* orthorhombic Ca3Pd2Al3 in #62: r²SCAN mean Bader charge (Ca) 1.35 e, mean Bader charge (Pd) -2.63 e, mean Bader charge (Al) 0.40 e
* AgNO3 in R3m: r²SCAN gap slope with pressure -58.2 meV/GPa, calculated gap slope with log volume 2.21 eV, hydrostatic bulk modulus 38.0 GPa [experimental value: AgNO3 (Pbca): bulk modulus = 28.8 GPa]
* CaO3 in Aea2: HSE06 electronic permittivity 2.81, refractive index 1.67, birefringence 0.068, reflectance below the gap 0.064, electronic polarisability 4.32 Å³ per formula unit
* tetragonal Hf2ZrRuN4 in #99: PET-OMat-S (machine-learned potential) lowest optical phonon at the zone centre (negative if imaginary) 95.04 cm⁻¹